intermetallic NiAg2Cu4 (space group R3m, no. 160) / PBEsol+DMFT / Sommerfeld parameter γ 10.850 mJ/(mol K²)
Ca4PuSe5 (calcium plutonium selenide) (space group I4/mmm, no. 139) / r²SCAN+rVV10 / distance to the convex hull 18 meV/atom / energy of cohesion 4.84 eV atom⁻¹ / total DOS at the Fermi energy 0.16 per eV per atom / unrenormalised electronic heat capacity coefficient 3.8 mJ/(mol K²) / D_calc 5.14 g/cc / formation energy with SOC -2.209 eV atom⁻¹
Zr2Rh6C (zirconium rhodium carbide) (space group Fm-3m, no. 225) / r2SCAN meta-GGA / distance to the convex hull 0.0 meV/atom / energy of cohesion 6.46 eV atom⁻¹ / total DOS at the Fermi energy 0.72 per eV per atom / unrenormalised electronic heat capacity coefficient 15.30 mJ/(mol K²) / D_calc 10.54 g/cc
TiWAl (space group I4mm) / PBEsol+DMFT / Sommerfeld parameter γ 8.811 mJ/(mol K²)
LaY2Mg (space group P4/mmm) / r2SCAN meta-GGA / distance to the convex hull 19 meV/atom / energy of cohesion 3.51 eV atom⁻¹ / total DOS at the Fermi energy 0.82 per eV per atom / unrenormalised electronic heat capacity coefficient 7.72 mJ/(mol K²) / D_calc 4.43 g/cc
intermetallic ScAl3 (space group I4/mmm, no. 139) / r2SCAN meta-GGA / distance to the convex hull 53 meV/atom / energy of cohesion 4.13 eV atom⁻¹ / total DOS at the Fermi energy 0.42 per eV per atom / unrenormalised electronic heat capacity coefficient 3.96 mJ/(mol K²) / D_calc 3.02 g/cc; vs experiment: ScAl3 (Pm-3m): density 3.032 g/cm³ (X-ray density)
FeNi2Te3 (iron nickel telluride) (space group R-3c, no. 167) / PBEsol+DMFT / Sommerfeld parameter γ 42.234 mJ/(mol K²)
intermetallic Hf2PtAu3 (space group P4mm, no. 99) / r2SCAN meta-GGA / distance to the convex hull 0.0 meV/atom / energy of cohesion 5.59 eV atom⁻¹ / total DOS at the Fermi energy 0.23 per eV per atom / unrenormalised electronic heat capacity coefficient 3.24 mJ/(mol K²) / D_calc 17.57 g/cc / formation energy with SOC -0.830 eV atom⁻¹